MnNbCl6 (C2/c); r2SCAN+U+rVV10; E_above_hull: 41 meV/atom; density: 3.02 g/cm³
Ac3Al5SnO14 (P321); r2SCAN meta-GGA; E_above_hull: 0.0 meV/atom; atomization energy per atom: 6.42 eV/atom; density: 6.26 g/cm³; SOC-corrected formation energy: -3.307 eV/atom
Na2TlInCl6 (R3); r2SCAN+rVV10; E_above_hull: 33 meV/atom; atomization energy per atom: 3.19 eV/atom; density: 3.59 g/cm³; SOC-corrected formation energy: -1.653 eV/atom
BaEuH2Br2 (P4mm); r2SCAN meta-GGA; E_above_hull: 23 meV/atom; atomization energy per atom: 3.52 eV/atom; density: 5.39 g/cm³
Ba2ZnBi2 (Ibam); r2SCAN+rVV10; E_above_hull: 0.0 meV/atom; atomization energy per atom: 3.18 eV/atom; density: 6.76 g/cm³; SOC-corrected formation energy: -0.923 eV/atom
K3ReTeO8 (R3m); r2SCAN meta-GGA; E_above_hull: 21 meV/atom; atomization energy per atom: 4.47 eV/atom; density: 4.09 g/cm³; SOC-corrected formation energy: -1.757 eV/atom
BaYBSe4 (P21/m); r2SCAN+rVV10; E_above_hull: 39 meV/atom; atomization energy per atom: 4.94 eV/atom; density: 5.26 g/cm³
CsUCl4 (C2/c); r2SCAN+U; E_above_hull: 65 meV/atom; density: 4.02 g/cm³
Ba4NiSbO8 (Cmmm); r2SCAN+U; E_above_hull: 0.0 meV/atom; density: 6.52 g/cm³; SOC-corrected formation energy: -2.444 eV/atom
C12H20N6O2 (P-1); r2SCAN+rVV10; E_above_hull: 142 meV/atom; atomization energy per atom: 4.56 eV/atom; density: 1.44 g/cm³
FrAm(SO4)2 (P-1); r2SCAN meta-GGA; E_above_hull: 0.0 meV/atom; density: 4.87 g/cm³; SOC-corrected formation energy: -2.098 eV/atom
TaMoO4 (I41md); r2SCAN+U; E_above_hull: 205 meV/atom; density: 8.09 g/cm³; SOC-corrected formation energy: -2.517 eV/atom
NaBe2AsH2 (P21/m); r2SCAN meta-GGA; E_above_hull: 0.0 meV/atom; atomization energy per atom: 3.03 eV/atom; density: 2.38 g/cm³
C10H11Br2CuNO5S (P-1); r2SCAN+rVV10; E_above_hull: 284 meV/atom; atomization energy per atom: 4.59 eV/atom; density: 2.41 g/cm³
Cs3PaF8 (I4/mmm); r2SCAN meta-GGA; E_above_hull: 0.0 meV/atom; atomization energy per atom: 4.93 eV/atom; density: 4.86 g/cm³; SOC-corrected formation energy: -3.647 eV/atom